First-principles data

K2NaGaH6 in Fm-3m by SG4 → unit-cell volume (Z = 4) 518.8 Å³
ZrNb2O6 in No. 136 by r²SCAN → unit-cell volume (Z = 2) 219.6 Å³
Ca2MgO3 in No. 164 by MACE-MPA-0 (machine-learned potential) → unit-cell volume 75.44 Å³, number of atoms in the cell 6
defect chalcopyrite ZnGa2S4 by r2SCAN+D4 → unit-cell volume 288.4 Å³, number of formula units Z 2, volume per atom 20.60 Å³
La3RuIn in No. 194 by r2SCAN+rVV10 → unit-cell volume 294.8 Å³, number of atoms in the cell 10
NiVO3 in Cmcm by PBEsol (remark: doubtful) → unit-cell volume (20 atoms) 263.4 Å³
YGa2 in P6/mmm by RPBE → unit-cell volume 65.31 Å³, number of formula units Z 1
MAX-phase Ti2GeC by r²SCAN → unit-cell volume (Z = 2) 106.3 Å³
Hf2SnSe5Te in No. 8 by rVV10 → unit-cell volume 499.1 Å³, number of atoms in the cell 18, volume per atom 27.73 Å³
Ni3Pt5 in No. 65 by r²SCAN → unit-cell volume 220.0 Å³, number of atoms in the cell 16
FeAlSb2O8 in No. 10 by r2SCAN+U → unit-cell volume (Z = 1) 127.9 Å³
NiPd2Te2 in Ibam by r²SCAN → unit-cell volume (20 atoms) 373.4 Å³
YGaCl6 in No. 148 by SevenNet-0 (machine-learned potential) → unit-cell volume (hexagonal axes, 24 atoms) 627.7 Å³, volume per atom 26.15 Å³
Pb2SnGeAs4 in No. 82 by PBEsol (remark: doubtful: it relaxed to a cell whose proportions differ from the given one's by over 8%) → unit-cell volume 430.3 Å³, number of atoms in the cell 16
NaAuSe in No. 51 by r2SCAN+rVV10 → unit-cell volume 151.4 Å³, number of formula units Z 2
Al4InP2Sb3 in Imm2 by HSE06 → unit-cell volume 529.2 Å³, number of formula units Z 2
BaThPd2P2 in No. 194 by r²SCAN → unit-cell volume 267.2 Å³, number of atoms in the cell 12
Co5PdHfGe4 in No. 38 by HISS → unit-cell volume (22 atoms) 281.4 Å³
CsAgS3 in No. 15 by r²SCAN → unit-cell volume (20 atoms) 572.2 Å³, volume per atom 28.61 Å³
K2ZrF6 in C2/c by r²SCAN → unit-cell volume 517.3 Å³, number of atoms in the cell 36
Tm3MgIr4 in No. 166 by r²SCAN → unit-cell volume (hexagonal axes, Z = 3) 429.8 Å³
LuH3O3 in No. 173 by PBEsol → unit-cell volume 112.0 Å³, number of atoms in the cell 14
Hf2ZrTi3N6 in No. 12 by r2SCAN+rVV10 → unit-cell volume 254.4 Å³, number of atoms in the cell 24, volume per atom 10.60 Å³
DyVO4 in No. 141 by LAK → unit-cell volume (24 atoms) 324.7 Å³
Au4InGa2 in R-3m by r²SCAN → unit-cell volume (hexagonal axes, Z = 3) 429.0 Å³, volume per atom 20.43 Å³
NaCuSe in P4/nmm by SevenNet-l3i5 (machine-learned potential) → unit-cell volume (Z = 2) 115.2 Å³
Mg2PdIn2 in No. 123 by r2SCAN+rVV10 → unit-cell volume 604.2 Å³, number of atoms in the cell 30
Na3BiO4 in No. 13 by r²SCAN → unit-cell volume (16 atoms) 206.2 Å³, volume per atom 12.89 Å³
Zr3Cu4Ge4 in No. 71 by r²SCAN → unit-cell volume (Z = 2) 345.6 Å³
ThSi2-type BaGe2 in I41/amd by revTPSS → unit-cell volume 330.4 Å³, number of formula units Z 4
Ga4AlP3As2 in No. 44 by r²SCAN → unit-cell volume (20 atoms) 425.5 Å³
NaLiGeTeO6 in R3 by MACE-MPA-0 (machine-learned potential) → unit-cell volume (hexagonal axes, Z = 3) 374.7 Å³